Simulation summary

## C14H14N2NiO5S2 (P-1)
r2SCAN+rVV10 results
convex hull distance ΔE_hull: 205 meV/atom
cohesive energy of the solid: 4.94 eV atom⁻¹
crystal density: 1.81 g/cm3

## C38H30S2 (P-1)
r2SCAN+rVV10 results
convex hull distance ΔE_hull: 147 meV/atom
cohesive energy of the solid: 5.26 eV atom⁻¹
crystal density: 1.38 g/cm3

## Y2BiF11 (Ibam)
r²SCAN results
convex hull distance ΔE_hull: 73 meV/atom
cohesive energy of the solid: 4.76 eV atom⁻¹
crystal density: 4.56 g/cm3
formation energy E_f calculated with spin–orbit coupling (SOC): -3.283 eV atom⁻¹

## Na4Y3PuSe8 (R-3m)
r2SCAN+rVV10 results
convex hull distance ΔE_hull: 1 meV/atom
cohesive energy of the solid: 4.62 eV atom⁻¹
crystal density: 5.03 g/cm3
formation energy E_f calculated with spin–orbit coupling (SOC): -1.930 eV atom⁻¹

## CsSrCdF6 (Imma)
r²SCAN results
convex hull distance ΔE_hull: 67 meV/atom
cohesive energy of the solid: 3.85 eV atom⁻¹
crystal density: 4.36 g/cm3

## Sr2CrOsO6 (R-3)
r2SCAN+U results
convex hull distance ΔE_hull: 0.0 meV/atom
crystal density: 7.16 g/cm3
formation energy E_f calculated with spin–orbit coupling (SOC): -2.477 eV atom⁻¹

## ordered K1.5Na0.5PuO3 (C2/c)
r2SCAN+U results
convex hull distance ΔE_hull: 0.0 meV/atom
crystal density: 6.10 g/cm3

## CaMnPH (P4/nmm)
r²SCAN results
convex hull distance ΔE_hull: 0.0 meV/atom
cohesive energy of the solid: 3.67 eV atom⁻¹
crystal density: 3.34 g/cm3

## Ruddlesden–Popper SrLa2Fe2O7 (I4/mmm)
r2SCAN+U results
convex hull distance ΔE_hull: 5 meV/atom
crystal density: 6.22 g/cm3

## C10H4Br4N2 (Cc)
r2SCAN+rVV10 results
convex hull distance ΔE_hull: 294 meV/atom
cohesive energy of the solid: 4.99 eV atom⁻¹
crystal density: 2.63 g/cm3

## Ba3CeFe2O8 (P-3m1)
r2SCAN+U results
convex hull distance ΔE_hull: 67 meV/atom
crystal density: 5.54 g/cm3

## FeCrF5 (P-1)
r2SCAN+U results
convex hull distance ΔE_hull: 33 meV/atom
crystal density: 3.79 g/cm3